Pd$_{3}$Sn (#225), lattice fixed to that of Li$_{3}$Sn by r2SCAN => calculated E$_{gap}$ 0.00 eV
a-HfO$_{2}$–AlGaAs$_{2}$ interface by r2SCAN with hybrid band edges (remark: a learned potential made the glass; this method failed its lab check) => electron injection barrier 1.353 eV, hole injection barrier 3.142 eV
CaBi$_{2}$O$_{6}$ (#162), -1% biaxial strain parallel to (10$\bar{1}$0) by r2SCAN => E(ε) − E(0) 1.534 meV/atom, mean in-plane stress σ$_{∥}$ (positive = tensile) -1.406 GPa
SrRh$_{2}$ (#194) by r2SCAN => width of the hyperbolic frequency range 0.00 eV, mean interband ε″ (800–2500 nm) 45
Sc$_{5}$In$_{2}$Sb (#140) by r2SCAN => minimum scandium–indium bond distance d$_{min}$ 2.96 Å, minimum scandium–antimony bond distance d$_{min}$ 3.14 Å
K$_{2}$SnO$_{2}$ (#19) by r2SCAN (remark: signs depend on the cell's orientation) => second-order NLO tensor element d$_{14}$ -2.11 pm/V
Ni12In3Sn (P4/mmm) by r2SCAN+rVV10 => heat of formation -0.07 eV atom⁻¹
AgHg$_{2}$BSe$_{4}$ (#82), (102) facet by r2SCAN+rVV10 (remark: perhaps lowered by a distortion) => specific surface energy 0.38 J/m^2
WSSe monolayer (Se side down) supported on Mo(111) by r2SCAN+rVV10 => work of adhesion W$_{adh}$ for rigid separation 1.10 J/m^2, interlayer distance 2.29 Å, contact work function 4.08 eV, sheet-induced vacuum level shift 0.645 eV
Ca$_{5}$Sb$_{2}$Te$_{2}$ (#64) by r2SCAN => heat of formation -1.51 eV atom⁻¹
TiC(100) (Fm$\bar{3}$m) on ZrSiO$_{4}$(110) (I4$_{1}$/amd) by r2SCAN+rVV10 (remark: this method failed a lab check: work of separation) => work of separation 0.92 J/m^2
RhOF (#4) by r2SCAN => volume 11.6 Å³ per atom